| Formula | Symmetry | Theory | Reflectance (λ = 450 nm) [%] | Reflectance (λ = 550 nm) [%] | Reflectance (λ = 633 nm) [%] | Reflectance (λ = 650 nm) [%] |
|---|---|---|---|---|---|---|
| Sc<sub>3</sub>RuAl<sub>3</sub>Ge<sub>2</sub> (scandium ruthenium aluminum germanide) | P-62m | r2SCAN meta-GGA | 52 | 44 | 49 | 50 |
| YAl<sub>6</sub> intermetallic | P4/nbm | r2SCAN meta-GGA | 72 | 66 | 63 | 63 |
| Ni<sub>2</sub>CoGe (nickel cobalt germanide) | P4/mmm | r2SCAN meta-GGA | 60 | 65 | 67 | 67 |
| Pt2Cu3Zn8 | C2/m | r2SCAN meta-GGA | 49 | 61 | 70 | 71 |
| Rh2AuAl8 | C2/m | r2SCAN meta-GGA | 55 | 53 | 52 | 52 |
| BaLaAl<sub>4</sub> intermetallic | F-43m | r2SCAN meta-GGA | 58 | 57 | 59 | 60 |
| CaLa<sub>2</sub>Au<sub>8</sub> intermetallic | C2/m | r2SCAN meta-GGA | 43 | 54 | 60 | 61 |
| YHf<sub>4</sub>N<sub>6</sub> (yttrium hafnium nitride) | Cmcm | r2SCAN meta-GGA | 22 | 16 | 11 | 10 |
| SrRh2Si2 | I4/mmm | r2SCAN meta-GGA | 40 | 43 | 46 | 48 |
| Mg<sub>7</sub>Ga intermetallic | P-6m2 | r2SCAN meta-GGA | 89 | 88 | 88 | 88 |
| Ti<sub>4</sub>C<sub>2</sub>AsS | P-6m2 | r2SCAN meta-GGA | 40 | 48 | 53 | 52 |
| ScIrAl intermetallic | Pnma | r2SCAN meta-GGA | 54 | 49 | 52 | 54 |
| NiPtZn<sub>2</sub> intermetallic | P4/mmm | r2SCAN meta-GGA | 54 | 58 | 61 | 62 |
| MgAg<sub>5</sub> intermetallic | Cmmm | r2SCAN meta-GGA | 70 | 94 | 95 | 95 |
| LiYbGaF6 | P-31c | r2SCAN meta-GGA | 5 | 4 | 2 | 2 |
| Ba<sub>2</sub>Ni<sub>5</sub>Si<sub>4</sub> (barium nickel silicide) | C2/m | r2SCAN meta-GGA | 37 | 44 | 51 | 52 |
| Mg<sub>3</sub>Ni<sub>4</sub>Al intermetallic | P4/mmm | r2SCAN meta-GGA | 46 | 49 | 56 | 58 |
| MnPd<sub>4</sub>Au<sub>3</sub> intermetallic | I4/mmm | r2SCAN meta-GGA | 57 | 58 | 60 | 60 |
| La<sub>10</sub>Sn<sub>4</sub>O<sub>3</sub> (lanthanum tin oxide) | I4/mmm | r2SCAN meta-GGA | 43 | 46 | 49 | 49 |
| Fe<sub>2</sub>ZrGe (iron zirconium germanide) | Fm-3m | r2SCAN meta-GGA | 43 | 42 | 47 | 47 |
| Y<sub>3</sub>ScPt<sub>12</sub> intermetallic | P4/mmm | r2SCAN meta-GGA | 66 | 60 | 51 | 50 |
| PdAuSn<sub>4</sub> intermetallic | P4/mmm | r2SCAN meta-GGA | 60 | 71 | 77 | 77 |
| SrRu<sub>2</sub>Ga<sub>2</sub>B (strontium ruthenium gallium boride) | P4/mmm | r2SCAN meta-GGA | 37 | 40 | 39 | 38 |
| LaCoRu intermetallic | Imma | r2SCAN meta-GGA | 56 | 57 | 60 | 60 |